DFT results

Ir2FeSi [P4/mmm]
functional: r2SCAN
Fe-site Vzz: 4.21 ×10²¹ V/m²
EFG asymmetry parameter η at the Fe site: 0.00
EFG asymmetry parameter η at the Si site: 0.00

C14H14IN3O3S [P-1, No. 2]
functional: r2SCAN+rVV10 shifted to the HSE06 gap
photon energy hν at the 1 per micron onset of direct absorption: 4.23 eV
theoretical E_onset − Eg: 0.62 eV
photon energy hν at the 10 per micron onset of direct absorption: 4.34 eV
direct absorption coefficient at 589 nm: 0.00 per μm
η_max of an ideal 0.5 μm thick solar cell (direct transitions only): 0.3 %

ZrPbO4 [I41/a], (110) surface, 3.7 Å film
functional: HSE06
VBM depth below vacuum: 7.62 eV

MoO2(100) (P42/mnm)/RbNdO2(0001) (R-3m) interface
functional: r2SCAN+rVV10
remark: this method failed a lab check: work of separation
ideal work of separation: 0.565 J m-2

NbPTe [Immm, No. 71]
functional: r2SCAN+rVV10
cell volume per atom: 19.9 Å^3/atom

Y2MgRh2 [Immm, No. 71]
functional: r2SCAN
compression modulus: 97 GPa

C22H18CoN2O10 [P-1]
functional: r2SCAN+rVV10
N-site Vzz: -6.80 ×10²¹ V/m²
EFG asymmetry parameter η at the N site: 0.19
absolute value of the nuclear quadrupole coupling constant of nitrogen: 3.36 MHz
max. NQR freq. (N): 2.68 MHz
Co-site Vzz: -16.3 ×10²¹ V/m²
EFG asymmetry parameter η at the Co site: 0.18

Sr2Ir2In [C2/c]
functional: r2SCAN
N_4d(EF) of Sr in states/(eV·Sr atom): 0.22
N_5d(EF) of Ir in states/(eV·Ir atom): 0.65
N_5s(EF) of In in states/(eV·In atom): 0.044
N_5p(EF) of In in states/(eV·In atom): 0.52

CsSb(PO4)2 [P-3], Si on Sb's site
functional: HSE06
remark: further charges may be stable
(-1/0) level relative to the valence band maximum: 1.16 eV
(-1/0) level's depth below the conduction band minimum: 4.08 eV

Ba2CuF6 [Cmce, No. 64]
functional: r2SCAN+U+rVV10
compression modulus: 68 GPa

MgPbF6 [Fm-3m]
functional: PET-MAD-S 1.6 (machine-learned potential)
GH: 35.50 GPa
Hill-averaged Young's modulus: 92.55 GPa
elastic stiffness coefficient c11: 187.8 GPa
elastic stiffness coefficient c12: 23.90 GPa
elastic stiffness coefficient c44: 18.67 GPa
Poisson's ratio (Voigt–Reuss–Hill average): 0.304

vanadium aluminium carbide (V2AlC) [R-3m, No. 166]
functional: r2SCAN
density: 4.843 g/cm^3
avg. NN distance rNN: 2.198 Å
length of lattice vector a: 2.894 Å
c-axis lattice parameter: 19.98 Å
avg. NN distance at the V site (3 neighbors): 2.002 Å
experiment: V2AlC (P63/mmc): density = 4.81 g/cm³ (polycrystal)

Mg2Pt3Al2 [R-3m, No. 166]
functional: r2SCAN
cell volume per atom: 16.3 Å^3/atom

alpha′-gallium sesquisulfide [Cc, No. 9]
functional: r2SCAN
remark: signs depend on the cell's orientation
piezoelectric tensor component e31: -0.11 C/m2
piezoelectric tensor component e32: -0.16 C/m2
piezoelectric tensor component e33: 0.10 C/m2
piezoelectric tensor component e35: -0.09 C/m2

K2AgMnCl6 [C2/m, No. 12]
functional: r2SCAN+U+rVV10
theoretical band gap Eg: 0.00 eV

CoNi2Ga2Ge [Amm2, No. 38], spin-orbit: if heavy
functional: r2SCAN
ρel-ph (T = 300 K, lowest-resistivity direction): 2.64 micro-ohm cm
ratio of the largest to the smallest principal resistivity: 14.48
ρph(77 K) from Ziman's formula (r2SCAN, with any SOC correction): 0.97 micro-ohm cm
phonon-limited TCR at room temperature (r2SCAN, including any SOC correction): 0.368 % per K
electron Drude lifetime τD at room temperature from r2SCAN, with spin–orbit correction if any: 26.0 fs
unscreened plasma frequency (r2SCAN, spin-orbit corrected where applicable): 5.26 eV